Crystal	Symmetry	System	Method	Remark	Magnetic moment [μB/atom]
WTeO$_{6}$	P2$_{1}$/c, No. 14	-	r²SCAN+U	-	0.00
GdMg$_{2}$Ag	Fm$\bar{3}$m, No. 225	-	r2SCAN	-	0.00
C$_{14}$H$_{8}$CuF$_{4}$O$_{5}$	P$\bar{1}$, No. 2	-	r²SCAN+rVV10	-	0.00
Sr3YCr2O8	P1	-	r²SCAN+U	-	0.00
LiMnAu$_{6}$	Fm$\bar{3}$m, No. 225	-	r2SCAN	-	0.00
GdZnGa	P6$_{3}$/mmc, No. 194	-	r2SCAN	-	2.48
ZnNiFeO(PO4)2	Pnma	-	r²SCAN+U	-	0.00
TiV$_{2}$MoO$_{6}$	R3, No. 146	(11$\bar{2}$0)-plane biaxial strain: -2.4%	MS-B86bl	doubtful	0.20